## Mg2LaTaO6 in R-3
r2SCAN+rVV10 results
unit cell volume (hexagonal axes, 30 atoms): 383.0 Å³

## SrAg2SnGe in Imm2
PET-OMat-S (machine-learned potential) results
unit cell volume (10 atoms): 241.3 Å³

## Ta3Mo5 in Imm2
DFT (PBEsol) results
unit cell volume: 257.5 Å³
number of atoms in the cell: 16

## H6LiNa2Rh in Fm-3m
mBEEF results
unit cell volume (40 atoms): 376.1 Å³
volume per atom: 9.402 Å³

## As2TeZn in R3m
PBEsol+D3 results
unit cell volume (hexagonal axes, 12 atoms): 286.2 Å³

## LiO6TaW in R3
r2SCAN+rVV10 results
unit cell volume (hexagonal axes): 307.3 Å³
number of formula units Z: 3

## Pt3Si2 in P-3m1
MS-PBEl results
unit cell volume (5 atoms): 78.39 Å³

## Cd6O8Sb in Fm-3m
r2SCAN meta-GGA results
unit cell volume: 847.8 Å³
number of formula units Z: 4
volume per atom: 14.13 Å³

## ScZr3Ni2 in Pmc21
r2SCAN meta-GGA results
unit cell volume: 229.9 Å³
number of formula units Z: 2
volume per atom: 19.16 Å³

## NiTe6Y2 in Amm2
r2SCAN+rVV10 results
unit cell volume (18 atoms): 491.4 Å³

## AsBeNa in P6_3/mmc
r2SCAN meta-GGA results
unit cell volume: 112.6 Å³
number of formula units Z: 2
volume per atom: 18.76 Å³

## Bi3ClO4 in C2/c
PBE+D3 results
unit cell volume (32 atoms): 597.8 Å³

## ordered In0.5Al0.5P0.5Sb0.5 in P2_1/m
r2SCAN meta-GGA results
unit cell volume (8 atoms): 184.3 Å³

## LiPd2Zr in P6_3/mmc
r2SCAN+SOC results
unit cell volume: 132.9 Å³
number of atoms in the cell: 8

## TiWRuNi in F-43m
DFT (PBEsol) results
unit cell volume (16 atoms): 221.4 Å³

## As3Sc4Se in P-6m2
DFT (PBEsol) results
unit cell volume (8 atoms): 160.5 Å³

## Co3Ni2Si5 in P4/mmm
PET-OMat-S (machine-learned potential) results
unit cell volume (Z = 1): 109.3 Å³

## GeO4Pb in P-42_1m
r2SCAN meta-GGA results
unit cell volume: 138.2 Å³
number of formula units Z: 2
volume per atom: 11.52 Å³

## As2Ca3Mg2Te2 in R-3m
r2SCAN+rVV10 results
unit cell volume (hexagonal axes, 54 atoms): 1454 Å³

## Y2InN3 in P-3m1
DFT (PBEsol) results
unit cell volume: 82.08 Å³
number of formula units Z: 1

## Ga3AlAsP3 in Pm
HISS results
unit cell volume (8 atoms): 165.3 Å³

## TiNbVN3 in P3m1
CHGNet 0.3.0 (machine-learned potential) results
unit cell volume (6 atoms): 59.31 Å³
volume per atom: 9.884 Å³

## Mg2GeO4 (magnesium orthogermanate) in P4_122
r2SCAN+U results
unit cell volume: 288.4 Å³
number of atoms in the cell: 28

## NaRhTe2 in R-3m
HISS results
unit cell volume (hexagonal axes): 302.7 Å³
number of formula units Z: 3
volume per atom: 25.22 Å³